DFT results

At the vdW-DF3-opt1 level, F6LiP (No. 225) shows a volume of the unit cell (Z = 4) of 381.7 Å³.
At the AM05 level, RuCuGa2 (P4/mmm) shows a unit cell volume (Z = 1) of 52.69 Å³.
At the r2SCAN level, Al2PoS4 (No. 87) shows a conventional cell volume of 347.8 Å³ and a number of atoms in the cell of 14.
At the PBEsol level, Au2Cu3In2Ni (No. 38) shows a unit cell volume of 239.7 Å³ and a number of atoms in the cell of 16.
According to r²SCAN+rVV10, Nb2SiO5 (P-1) has a unit cell volume (Z = 4) of 374.7 Å³.
At the LDA level, MgS4SeZn4 (No. 160) shows a cell volume (hexagonal axes, 30 atoms) of 596.5 Å³.
According to MACE-MPA-0 (machine-learned potential), As6CoPd (No. 12) has a cell volume of 614.8 Å³ and a number of formula units Z of 4.
According to MACE-MPA-0+D3(BJ) (machine-learned potential), Ba2BrCuO2 (No. 166) has a unit cell volume (hexagonal axes, 18 atoms) of 474.7 Å³.